{"compound": "Mg2Ag5Ga5", "space_group": "C2/m, #12", "method": "r2SCAN", "energy above hull [meV/atom]": 60, "cohesive energy [eV/atom]": 2.69, "states at Fermi level [per eV per atom]": 0.32, "unenhanced Sommerfeld coefficient [mJ/(mol K²)]": 9.0, "density [g/cm³]": 7.50}
{"compound": "YPt2Al2", "space_group": "P4/nmm, #129", "method": "r2SCAN", "energy above hull [meV/atom]": 8, "cohesive energy [eV/atom]": 5.74, "states at Fermi level [per eV per atom]": 0.58, "unenhanced Sommerfeld coefficient [mJ/(mol K²)]": 6.85, "density [g/cm³]": 9.74, "formation energy with spin-orbit coupling [eV/atom]": -1.198}
{"compound": "Sc2CoNiAl", "space_group": "Imm2, #44", "method": "r2SCAN", "energy above hull [meV/atom]": 32, "cohesive energy [eV/atom]": 4.68, "states at Fermi level [per eV per atom]": 0.68, "unenhanced Sommerfeld coefficient [mJ/(mol K²)]": 8.00, "density [g/cm³]": 4.93}
{"compound": "CsNb3SBr7", "space_group": "P21/c, #14", "method": "r²SCAN+rVV10", "energy above hull [meV/atom]": 0.0, "cohesive energy [eV/atom]": 4.23, "states at Fermi level [per eV per atom]": 0.19, "unenhanced Sommerfeld coefficient [mJ/(mol K²)]": 5.3, "density [g/cm³]": 5.11}